DFT results

At the HSE06, as a correction to r2SCAN level, a (001)-oriented tristrontium tungstate surface in P2$_1$/c (remark: from the mean of two faces 0.8 eV apart; about 0.9 eV more on a face of like energy) shows a surface electron affinity χ calculated with HSE06 of 1.24 eV and a surface HSE06 ionisation potential (IP) for the lowest-energy facet of 5.84 eV. At the HSE06, as a correction to r2SCAN level, a (101)-oriented strontium zincate surface in Pnma shows a surface electron affinity χ calculated with HSE06 of 1.26 eV and a surface HSE06 ionisation potential (IP) for the lowest-energy facet of 5.12 eV. According to HSE06, as a correction to r2SCAN, the (011) surface of BaNb2O6 in C2221 (remark: from the mean of two faces 0.9 eV apart; about 1.0 eV less on a face of like energy) has a surface electron affinity χ calculated with HSE06 of 3.06 eV and a surface ionisation energy calculated with HSE06 of 7.66 eV.